Calculated properties

At the the study of a defect in DD-RSH-CAM (with r2SCAN's lattice and size correction) level, Pdᵢ in 2H-silicon carbide (P6₃mc) shows a donor ionisation energy EC − ED calculated with DD-RSH-CAM of 2.31 eV, a defect acceptor level above the VBM (DD-RSH-CAM) of 3.02 eV and a DD-RSH-CAM depth of the defect's deepest level from the nearer band edge of 1.13 eV.
According to the study of a defect in DD-RSH-CAM (with r2SCAN+rVV10's lattice and size correction), S_Al in beta-aluminum telluride (P2₁/c) has a donor ionisation energy EC − ED calculated with DD-RSH-CAM of 2.18 eV, a defect acceptor level above the VBM (DD-RSH-CAM) of 1.00 eV and a DD-RSH-CAM depth of the defect's deepest level from the nearer band edge of 1.23 eV.
At the the study of a defect in DD-RSH-CAM (with r2SCAN's lattice and size correction) level, Ag_Cd in Li₂CdSiSe₄ (P-42₁m) shows a donor ionisation energy EC − ED calculated with DD-RSH-CAM of 3.06 eV, a defect acceptor level above the VBM (DD-RSH-CAM) of 0.72 eV and a DD-RSH-CAM depth of the defect's deepest level from the nearer band edge of 0.72 eV.